First-principles data

BaSnP2Se8 (space group No. 147) | r2SCAN+rVV10 | mean phonon frequency ⟨ω⟩ for Ba atoms 58 cm⁻¹ | mean phonon frequency ⟨ω⟩ for Sn atoms 117 cm⁻¹ | mean phonon frequency ⟨ω⟩ for P atoms 357 cm⁻¹ | mean phonon frequency ⟨ω⟩ for Se atoms 127 cm⁻¹
Ta12O29 (space group C2/m) | DFT-r2SCAN | mean phonon frequency ⟨ω⟩ for Ta atoms 187 cm⁻¹ | mean phonon frequency ⟨ω⟩ for O atoms 442 cm⁻¹
TiP-type zirconium monoarsenide | DFT-r2SCAN | mean phonon frequency ⟨ω⟩ for Zr atoms 159 cm⁻¹ | mean phonon frequency ⟨ω⟩ for As atoms 191 cm⁻¹
LaCoB3O7 (space group No. 67) | r2SCAN+U | mean phonon frequency ⟨ω⟩ for La atoms 126 cm⁻¹ | mean phonon frequency ⟨ω⟩ for Co atoms 235 cm⁻¹ | mean phonon frequency ⟨ω⟩ for B atoms 824 cm⁻¹ | mean phonon frequency ⟨ω⟩ for O atoms 556 cm⁻¹